At the SevenNet-0 (machine-learned potential) level, tetragonal FeCoNi (I4mm) (remark: doubtful: it relaxed to a cell whose proportions differ from the given one's by over 8%) shows a unit-cell volume of 65.38 Å³ and a number of atoms in the cell of 6. According to PET-OMAD-S (machine-learned potential), monoclinic InB3Sb2As2 (Cm) has a unit-cell volume (Z = 2) of 300.2 Å³ and a volume per atom of 18.76 Å³. According to PBE0, trigonal GaAl3SbAs3 (P3m1) has a unit-cell volume (8 atoms) of 194.9 Å³. At the HSE06+D3 level, HgCdTeSe (R3m) shows a unit-cell volume (hexagonal axes) of 367.2 Å³, a number of formula units Z of 3 and a volume per atom of 30.60 Å³. According to revTPSS, CaZnAl4 (F-43m) has a unit-cell volume (24 atoms) of 459.6 Å³. At the PBEsol level, rhombohedral RbErS2 (R-3m) shows a unit-cell volume (hexagonal axes, Z = 3) of 313.5 Å³ and a volume per atom of 26.13 Å³. At the GFN1-xTB (tight binding) level, Si (I-43m) shows a unit-cell volume (46 atoms) of 1112 Å³ and a volume per atom of 24.17 Å³. According to vdW-DF-cx, tetragonal MgTaIr2 (I4/mmm) has a unit-cell volume (8 atoms) of 123.0 Å³. At the LDA level, trigonal ZrSnSSe3 (P3m1) shows a unit-cell volume (6 atoms) of 140.6 Å³ and a volume per atom of 23.44 Å³. At the LDA level, K2NiF6 (Fm-3m) shows a unit-cell volume of 463.5 Å³ and a number of atoms in the cell of 36. At the r2SCAN level, trigonal Au2Ti4N3 (P-3m1) shows a unit-cell volume of 109.0 Å³, a number of formula units Z of 1 and a volume per atom of 12.11 Å³. According to r2SCAN, monoclinic AgBi2O3F (P21/m) has a unit-cell volume of 230.7 Å³, a number of formula units Z of 2 and a volume per atom of 16.48 Å³. At the r²SCAN+D3(BJ)-ATM level, rhombohedral NaSr2InBr6 (R3) shows a unit-cell volume (hexagonal axes, Z = 3) of 1078 Å³. At the r2SCAN level, monoclinic La13Gd3O24 (C2) shows a unit-cell volume of 1430 Å³ and a number of atoms in the cell of 80. According to r2SCAN, tetragonal Sr2HfTiO6 (I4/m) has a unit-cell volume of 255.4 Å³ and a number of atoms in the cell of 20. According to r2SCAN, monoclinic AuZrPO5 (C2/c) has a unit-cell volume of 444.5 Å³, a number of formula units Z of 4 and a volume per atom of 13.89 Å³.